DFT results

We ran r²SCAN on CaBi2O4 [C2/m, No. 12] and found that its theoretical minimum direct band gap is 2.48 eV and its theoretical SOC-corrected band gap is 2.17 eV.
When Ir2Zn2B [Cmcm] is calculated with r²SCAN, the shortest Ir–B bond length is 2.13 Å, the shortest Ir–Zn bond length is 2.57 Å and the Zn–Zn nearest-neighbor distance is 2.64 Å.
When CaLa3Sn2 [Ibam, No. 72] is calculated with r²SCAN, the intraband plasma frequency is 1.57 eV, the rms Fermi velocity ⟨v_F²⟩^(1/2) is 2.86 ×10⁵ m/s, the ρ0λ product is 61.2 ×10⁻¹⁶ Ω m², the smallest principal plasma frequency is 1.04 eV, the plasma frequency along the direction where it is highest is 1.97 eV and the resistivity scaling figure of merit ρλ for the best axis is 41.2 ×10⁻¹⁶ Ω m².
We ran HSE06 on Sr2MgP2 [Ibam, No. 72] and found that its theoretical VBM–CBM gap is 1.97 eV.
We ran r²SCAN on Sc2ZrTiO [P4/mmm, No. 123] and found that its principal component of the electric field gradient at the scandium site is 2.26 ×10²¹ V/m², its scandium electric field gradient (EFG) asymmetry parameter is 0.70, its magnitude of the Sc quadrupole coupling constant is 12.0 MHz, its highest NQR transition frequency for Sc is 2.44 MHz, its principal component of the electric field gradient at the zirconium site is -2.16 ×10²¹ V/m² and its zirconium electric field gradient (EFG) asymmetry parameter is 0.00.
When a S-on-F antisite defect (S(F)) in PbFCl-type NdSF (growth conditions giving the lowest defect formation energy) is calculated with r²SCAN with HSE06 band edges (remark: further charges may be stable), the defect formation energy at the valence band maximum (q = +1) is 0.99 eV and the defect formation energy at the valence band maximum (q = -1) is 2.85 eV.
When Na3VSe4 [P-43m, No. 215] is calculated with r²SCAN+rVV10, the energy above the hull (EAH) is 101 meV atom⁻¹, the energy of cohesion is 3.37 eV/atom and the theoretical density is 2.11 g/cm^3.
When Cs2Ni2Mo3O12 [P2_13, No. 198] is calculated with r²SCAN+U, the formation enthalpy is -1.93 eV/atom.
We ran r²SCAN on CaLa2Cu [P4mm, No. 99] and found that its average volume per atom is 31.0 A^3/atom.
When hole-type charge carriers in BiRhSe [P2_13, No. 198] is calculated with HSE06 with spin–orbit coupling, the peak thermoelectric power factor per relaxation time at room temperature is 14 ×10¹⁰ W/(m K² s), the peak thermoelectric power factor per relaxation time at 600 K is 41 ×10¹⁰ W/(m K² s) and the peak thermoelectric power factor per relaxation time at 900 K is 61 ×10¹⁰ W/(m K² s).
We ran HSE06 on Pd4BiP [P2_1/m, No. 11] and found that its theoretical SOC-corrected band gap is 0.00 eV.
When a neutral native Al interstitial (Al(i)) in Al7P2As3Sb2 [R3m, No. 160] (56-atom supercell) is calculated with rMS-RPBEl (remark: doubtful), the net μ_spin per cell is 0.333 μB and the max. atomic spin moment ms is 0.038 μB.